DFT results

HSE06 predicts that monoclinic PdMo2O7 in C2 has a unit-cell volume (20 atoms) of 466.8 Å³ and a volume per atom of 23.34 Å³.
r2SCAN+rVV10 gives rhombohedral SnGeO3 in R-3 a unit-cell volume (hexagonal axes, 30 atoms) of 438.0 Å³.
PET-OMat-S (machine-learned potential) gives tetragonal PdNiIn2 in P4/mmm a unit-cell volume (Z = 1) of 67.36 Å³.
r2SCAN+D4 gives Bi(OH)S in P21 a unit-cell volume (Z = 2) of 126.3 Å³ and a volume per atom of 15.79 Å³.
r2SCAN+U gives rhombohedral Sc3Np(BO3)4 in R3 a unit-cell volume (hexagonal axes) of 661.8 Å³ and a number of atoms in the cell of 60.
r2SCAN predicts that cubic strontium hafnate in Pm-3m has a unit-cell volume of 69.22 Å³ and a number of formula units Z of 1.
HSE06 gives trigonal ScCuS2 in P3m1 a unit-cell volume of 73.64 Å³, a number of formula units Z of 1 and a volume per atom of 18.41 Å³.
r2SCAN+rVV10 predicts that Dy4HgSe2 in I4/mmm has a unit-cell volume of 360.6 Å³, a number of atoms in the cell of 14 and a volume per atom of 25.76 Å³.
r2SCAN+rVV10 predicts that orthorhombic Ba2NiAs3 in Fmmm has a unit-cell volume of 1263 Å³, a number of formula units Z of 8 and a volume per atom of 26.31 Å³.
PBEsol predicts that hexagonal La3CuSnSe7 in P6_3 has a unit-cell volume of 609.9 Å³ and a number of atoms in the cell of 24.
r2SCAN+rVV10 gives triclinic NiVTeS3 in P-1 a unit-cell volume (Z = 4) of 443.5 Å³.
r2SCAN gives cubic PbPtTe in P2_13 a unit-cell volume (Z = 4) of 296.9 Å³.
r2SCAN+rVV10 predicts that orthorhombic RbLu2F7 in Cmmm has a unit-cell volume of 322.2 Å³ and a number of atoms in the cell of 20.
RPBE gives AlB2-type scandium diboride a unit-cell volume of 30.54 Å³ and a number of formula units Z of 1.
r2SCAN predicts that hexagonal BaCmSi4N7 in P6_3mc has a unit-cell volume of 323.4 Å³ and a number of atoms in the cell of 26.
r2SCAN+rVV10 gives tetragonal BaCdTe2 in I4/mcm a unit-cell volume of 529.3 Å³, a number of atoms in the cell of 16 and a volume per atom of 33.08 Å³.
r2SCAN predicts that monoclinic Mg4BeSi10O25 in P2/c has a unit-cell volume of 1118 Å³, a number of atoms in the cell of 80 and a volume per atom of 13.97 Å³.
r2SCAN gives CuW3Mo3O18 in P3 a unit-cell volume (25 atoms) of 365.0 Å³.
PET-MAD-S 1.6+D3(BJ) (machine-learned potential) predicts that AlGaTeSe2 in Cm has a unit-cell volume of 248.6 Å³ and a number of atoms in the cell of 10.
r2SCAN predicts that monoclinic Ca2TiSnPN3 in Pm has a unit-cell volume of 119.6 Å³ and a number of formula units Z of 1.
PBE+D3(BJ) predicts that rhombohedral Sb2Se2Te in R3m has a unit-cell volume (hexagonal axes, 15 atoms) of 417.8 Å³.
LDA gives trigonal MgLaPt2Al2 in P-3m1 a unit-cell volume of 113.4 Å³ and a number of atoms in the cell of 6.
PBE gives monoclinic Ho6Tb2Fe5C12 in C2/m a unit-cell volume (Z = 2) of 706.0 Å³.
PET-MAD-S 1.6 (machine-learned potential) gives orthorhombic Ta3Mo5 in Pmmm a unit-cell volume (Z = 1) of 131.9 Å³.